Computed values

Task: estimate the r2SCAN + SOC result for C$_{30}$H$_{30}$O$_{6}$S$_{2}$ (C2).
Answer: spin splitting ΔE$_{VB}$ 0.00 meV and conduction-electron spin splitting 0.00 meV

Q: What does DFT-r2SCAN give for the Mo-Fe compound Mo$_{4}$Fe$_{3}$ (P6/mmm) (remark: metallic, and in good metals electrons carry most of the heat)?
A: The B/G ratio is 2.62, the compressional wave velocity is 5.88 km s⁻¹, the transverse speed of sound is 2.96 km s⁻¹, the Debye sound velocity v$_{D}$ is 3.31 km s⁻¹, the Debye temperature is 412 K and the minimum phonon thermal conductivity is 1.1 W m-1 K-1.

Task: estimate the r2SCAN with HSE06 band edges result for a $\mathrm{P_{In}}$ center in chalcopyrite InGaP$_{2}$.
Answer: PL FWHM (300 K, hole capture, initial charge 0) 0.29 eV

Q: What does r2SCAN + SOC give for electrons in ErH3 (P-3c1) (remark: The undoped crystal's own electrons and holes change the coefficient by 10 μV/K or more up to 10¹⁹ per cm³ at 300 K, up to 10²⁰ at 600 K and up to 10²⁰ at 900 K, and the second set's often at heavier doping and lower temperature too. Those values, of which some even have their sign reversed, hang on the gap, and on giving electrons and holes the same relaxation time. r2SCAN can close a real gap. In the DFT code and without spin-orbit coupling, HSE06 gives these bands a gap of 0.15 eV)?
A: The maximum power factor per unit relaxation time (PF/τ) at 300 K is 2.0 ×10¹⁰ W/(m K² s), the maximum power factor per unit relaxation time (PF/τ) at 600 K is 6.3 ×10¹⁰ W/(m K² s) and the maximum power factor per unit relaxation time (PF/τ) at 900 K is 12 ×10¹⁰ W/(m K² s).

Q: What does DFT-r2SCAN give for strontium zirconium nitride (SrZr$_{4}$N$_{6}$) (Cmcm)?
A: The E$_{g}$ (r2SCAN, no SOC) is 0.92 eV.

Q: What does DFT-r2SCAN give for RaGe$_{6}$N$_{8}$ (Imm2)?
A: The electron band mass is 0.59 m_e.

Task: estimate the DFT-r2SCAN result for defect stannite zinc thiogallate.
Answer: S 3p-band center vs. VBM (occupied states) -2.46 eV

Q: What does DFT-HSE06 give for Zr2NbIr2 (Immm)?
A: The DOS near E$_{F}$ (about ±0.2 eV) is 0.680 states/eV per atom.

Q: What does r2SCAN+rVV10 give for SnBSe$_{3}$ (P1) (T = 600 K)?
A: The intragranular κ$_{lat}$ along the a axis (grain size 100 nm) is 0.75 W m-1 K-1, the phonon thermal conductivity in the b direction inside one 100 nm grain is 0.44 W m-1 K-1 and the c-axis κ$_{ph}$ within one 100 nm crystallite is 0.47 W m-1 K-1.

Q: What does r2SCAN+rVV10 give for silver bismuth telluride (Ag$_{5}$BiTe$_{4}$) (Pmmn)?
A: The effective electron mass in the b direction is 0.084 m_e, the m$_{e}$* along a is 0.29 m_e and the m$_{e}$*[001] is 0.43 m_e.

Q: What does r2SCAN+rVV10 give for the (110) facet of mercury beryllium telluride (Hg$_{3}$BeTe$_{4}$) (P$\bar{4}$3m)?
A: The surface energy per unit area is 0.30 J m-2.

Q: What does DFT-r2SCAN give for the Y-Ir-Zn compound Y$_{3}$Ir$_{8}$Zn (R3m)?
A: The DOS(E$_{F}$) (with SOC) is 0.86 per eV per atom and the cohesive energy including spin-orbit coupling is 6.04 eV atom⁻¹.

Q: What does DFT-PBEsol give for barium lithium selenide (BaLi$_{4}$Se$_{3}$) (Cmcm) (remark: doubtful)?
A: The electron band mass is 0.59 m_e.

Q: What does DFT-r2SCAN give for the Ti-Fe-Sn compound TiFeSn (F$\bar{4}$3m)?
A: The formation energy per atom is -0.11 eV atom⁻¹.

Task: estimate the r2SCAN+U result for Cs3UCl6 (No. 14).
Answer: Cl 3p-band center vs. VBM (occupied states) -3.98 eV

Task: estimate the HSE06 + SOC result for negative charge carriers (e⁻) in barium zirconium oxide (Ba$_{6}$ZrO$_{8}$) (Fm$\bar{3}$m).
Answer: maximum power factor per unit relaxation time (PF/τ) at 300 K 11 ×10¹⁰ W/(m K² s), maximum power factor per unit relaxation time (PF/τ) at 600 K 38 ×10¹⁰ W/(m K² s) and maximum power factor per unit relaxation time (PF/τ) at 900 K 70 ×10¹⁰ W/(m K² s)